{"formula": "TiPdPb", "sg": "F-43m, no. 216", "xc": "DFT (r2SCAN)", "computed least direct gap [eV]": 1.16, "computed band gap with spin-orbit coupling [eV]": 0.42}
{"formula": "Be2Si2AsP3", "sg": "C2, no. 5", "xc": "DD-r2SCANH with spin-orbit coupling", "computed band gap [eV]": 1.8}